| Formula | Symmetry | Method | States at the Fermi level [per eV per atom] |
|---|---|---|---|
| Ca₆Au₅Sb | Immm, orthorhombic | r2SCAN meta-GGA | 0.44 |
| AgGa4Se7 | Pmn21 | r2SCAN+rVV10 | 0.063 |
| Pd₄GeSi₃ | Pm, monoclinic | r2SCAN meta-GGA | 0.25 |
| Ba₃Ag₂Sn₄ | C2/m, monoclinic | r2SCAN meta-GGA | 0.60 |